Simulation summary

Sc5Zr4N10 in C2/m | r2SCAN, for the best-conducting or the mean polarisation | lowest plasmon energy for the most conductive or the average polarisation 1.15 eV
Bi₂Sc₅ in Cmcm | r2SCAN, for the best-conducting or the mean polarisation (remark: above a zero of ε1 at 0.66 eV that is too damped to count) | lowest plasmon energy for the most conductive or the average polarisation 13.93 eV
InTh₃ in Pm3̄m | r2SCAN, for the best-conducting or the mean polarisation | lowest plasmon energy for the most conductive or the average polarisation 12.17 eV
AlSc₃Si₂ in Cmcm | r2SCAN, for the best-conducting or the mean polarisation (remark: above a zero of ε1 at 1.29 eV that is too damped to count) | lowest plasmon energy for the most conductive or the average polarisation 15.45 eV
CaN₂Nb in R3̄m | r2SCAN, for the best-conducting or the mean polarisation (remark: above a zero of ε1 at 1.72 eV that is too damped to count) | lowest plasmon energy for the most conductive or the average polarisation 13.93 eV
HfISe in Pmmn | r2SCAN, for the best-conducting or the mean polarisation | lowest plasmon energy for the most conductive or the average polarisation 1.97 eV
Cl₃NSc₃ in R3̄ | r2SCAN, for the best-conducting or the mean polarisation (remark: above a zero of ε1 at 0.73 eV that is too damped to count) | lowest plasmon energy for the most conductive or the average polarisation 2.00 eV
O₈SrTa₃ in Cmmm | r2SCAN, for the best-conducting or the mean polarisation | lowest plasmon energy for the most conductive or the average polarisation 2.04 eV
ScHf3N in Pmn21 | r2SCAN, for the best-conducting or the mean polarisation (remark: above a zero of ε1 at 0.28 eV that is too damped to count) | lowest plasmon energy for the most conductive or the average polarisation 15.92 eV
Ca₂IrSr₃Zr in P4/nmm, wavelength: 633, thickness: 10 | r2SCAN, for the best-conducting or the mean polarisation (remark: above a zero of ε1 at 3.13 eV that is too damped to count) | lowest plasmon energy for the most conductive or the average polarisation 9.73 eV